Computed values

DFT-r2SCAN run on TiV5Mo4 (P4/mmm) finished: resistivity–mean free path product along the worst axis = 16.7 ×10⁻¹⁶ Ω m², spin polarization of the current = 13 %
MACE-MPA-0 (machine-learned potential) run on Pb4SnSe2Te3 (R3m), -4.5% biaxial strain in the (0001) plane, other dimensions held finished: softest optical mode frequency at q = 0 (negative if unstable) = 35.89 cm^-1